Calculated properties

formula	space group	theory	result
Ti4AsSiN2	P-6m2	r²SCAN	electrical resistivity at 300 K 28.1 μΩ cm
SrIr2O6	P-31m	HSE06	electron effective mass along the lightest direction 3.7 m_0; conduction-band effective mass along the heaviest axis 7.1 m_0; n-type DOS effective mass 11 m_0; conduction-band effective DOS at 300 K 9.1e+20 cm⁻³; hole effective mass mp* 4.1 m_0; hole effective mass along the lightest direction 3.8 m_0